1. ScInN2 (I41/amd): HSEsol theoretical minimum direct band gap 2.729 eV
2. Rh3GeB (P4/mbm): DFT-r2SCAN (remark: metallic, and in good metals electrons carry most of the heat) ratio of bulk modulus to shear modulus 2.94, longitudinal sound velocity 5.74 km/s, shear wave velocity 2.78 km/s, average sound velocity 3.12 km/s, Debye temp. 395 K, theoretical minimum κL 1.1 W/m·K
3. C16H13ClO3S (P-1): r²SCAN+rVV10 shifted to the HSE06 gap n (λ = 589 nm, E at 40° to a) 1.69, n(589 nm) at 50° from the b axis 1.82, principal refractive index at 589 nm (axis inclined 41° to c) 2.02
4. Magnéli phase Ti9O17: r²SCAN+U magnetic moment per atom 0.00 μB/atom
5. TlSrHoCl6 (P-31c): r²SCAN+rVV10 shifted to the HSE06 gap RI (long-wavelength limit) 1.74, high-frequency relative permittivity 3.02, index of refraction at 589 nm 1.77, Δn (long-wavelength limit) 0.023, birefringence (λ = 589 nm) 0.024, V-number 33
6. zinc-blende Ge0.5Si0.5, Si(i) center, in the growth that favours it most: r²SCAN with HSE06 band edges formation energy at the VBM for charge state +2 3.08 eV, formation energy at the VBM for charge state +1 3.67 eV, formation energy at the VBM for charge state 0 3.93 eV, formation energy at the VBM for charge state -1 5.21 eV, formation energy at the VBM for charge state -2 6.66 eV
7. tetragonal Ba2YCu3O6: r²SCAN+U lowest zone-centre optical mode frequency 51 cm^-1
8. Sc5ZrZn3 (P63/mcm): DFT-r2SCAN largest magnetic moment from the spin density integrated over an atomic sphere 0.65 Bohr magnetons, energy of the lowest competing magnetic order relative to the lowest altermagnetic order -8.6 meV per magnetic atom
9. Y5Rh3 (P4/ncc): DFT-r2SCAN dNN(Y–Rh) 2.85 Å
10. V3CrMn4 (P4/mmm): DFT-r2SCAN unscreened intraband plasma energy 4.41 eV, smallest principal Drude plasma energy ħω_p 4.32 eV, lowest plasmon energy ħω_pl 15.40 eV, opaque-surface solar absorptance α_sol 47 %, visible light transmittance of a 10 nm film 27 %, width of the photon-energy range with hyperbolic dispersion 0.00 eV
11. Ge4Si3C (Pm), -3.6% biaxial strain in the (100) plane, other dimensions held: PET-OMat-S (machine-learned potential) strain-induced change in total energy 32.71 meV/atom, mean in-plane stress σ∥ (positive = tensile) -8.108 GPa
12. TiNb2Ru (F-43m), at 9 GPa: PET-OMat-S (machine-learned potential) volume 15.7 Å3/atom
13. TiNiCuZn (F-43m): PET-OMat-S (machine-learned potential) G_VRH 39.73 GPa, VRH Young's modulus 108.9 GPa, elastic stiffness coefficient c11 158.3 GPa, elastic stiffness coefficient c12 131.7 GPa, elastic stiffness coefficient c44 79.28 GPa, VRH Poisson's ratio 0.371
14. Fr2ScF5 (P4/mmm): DFT-r2SCAN effective hole mass parallel to the ab plane 7.7 mₑ, mh* (∥ c) 5.4 mₑ
15. Y2Hf3Te2 (I4/mmm), compare: mixture: DFT (LDA) V_LDA 23.89 Å3/atom, formation energy in the local density approximation -0.784 eV per atom
16. lithium thulium oxide (Pnma): DFT-r2SCAN (remark: 4f levels left out) theoretical band gap 5.49 eV
17. LiZnIn3Bi4(102) surface (P-42m): r²SCAN+rVV10 surface energy 0.51 J/m^2
18. VPdGa2 (P4/mmm): DFT-r2SCAN electric field gradient Vzz at V 0.51 ×10²¹ V/m², electric field gradient asymmetry η at the vanadium nucleus 0.00, magnitude of CQ(V) 0.641 MHz, max. NQR freq. (V) 0.137 MHz, electric field gradient Vzz at Pd 6.94 ×10²¹ V/m², electric field gradient asymmetry η at the palladium nucleus 0.00
19. Ba2ZnAl (R3m): r²SCAN+rVV10 electric field gradient Vzz at Zn 6.46 ×10²¹ V/m², electric field gradient asymmetry η at the zinc nucleus 0.00, magnitude of CQ(Zn) 19.0 MHz, max. NQR freq. (Zn) 5.71 MHz, electric field gradient Vzz at Al -0.22 ×10²¹ V/m², electric field gradient asymmetry η at the aluminum nucleus 0.00
20. V2Si (Pnma), (100) surface, ending in Si over V: DFT-r2SCAN E_vac − EF 4.68 eV
21. Sr2NiRhGa4 (Amm2): DFT-r2SCAN theoretical band gap 0.00 eV
22. Ba3SrCu4O8 (Cm), +3% biaxial strain in the (010) plane: DFT-PBEsol volume 16.4 Å3/atom
23. Mg2Zn2STe3 (Pmm2): PBEsol0+SOC volume 27.7 Å3/atom
24. Mg2Cu2Ga (Immm): DFT-r2SCAN Drude plasma frequency 6.67 eV, rms Fermi velocity ⟨v_F²⟩^(1/2) 9.82 ×10⁵ m/s, bulk resistivity × electron mean free path 11.5 ×10⁻¹⁶ Ω m², minimum unscreened plasma frequency 5.04 eV, Drude plasma energy (maximum over directions) 7.97 eV, product of resistivity and electron mean free path along the most favourable axis 8.66 ×10⁻¹⁶ Ω m²
25. wurtz-stannite Ag2CdSiS4, Sr(Ag) center, in the growth that favours it most: r²SCAN with HSE06 band edges (remark: further charges may be stable) defect formation energy at mid-gap 1.46 eV
26. Ga2SeS2 (Cc): DFT-r2SCAN E(VB) − E(VB−1) 0.24 eV
27. Y(CO3)2 (I-42d): DFT-r2SCAN average net Bader charge per Y atom 2.41 e, average net Bader charge per C atom 2.45 e, average net Bader charge per O atom -1.22 e
28. Y5Fe (C2/m): DFT-r2SCAN ρλ along the worst axis 58.0 ×10⁻¹⁶ Ω m²
29. HfMnRh6 (P4/mmm): DFT-r2SCAN DOS at EF with SOC 0.88 per eV per atom, E_coh with spin-orbit coupling 5.58 eV per atom
30. neodymium disulfide (P21/c): DFT-HSE06 (remark: 4f levels left out) theoretical smallest direct band-gap energy Eg,dir 1.69 eV, bandgap calculated with spin–orbit coupling (SOC) 1.03 eV
31. Y6HfTiO2 (Pmma), 2 + 2 superlattice: DFT-PBEsol mean nearest-neighbour (NN) distance of titanium for a coordination number of 12 3.342 Å
32. Ba2SnOS3 (Immm): rMGGAC (remark: doubtful) orientationally averaged effective hole mass (harmonic average) 0.808 mₑ